Calculated properties

Compound	Space group	Theory	O 2p orbital occupancy per atom	Normalized first moment of the occupied O 2p projected density of states about EF [eV]
GaO4Os	No. 109	DFT (r2SCAN)	4.9	-4.62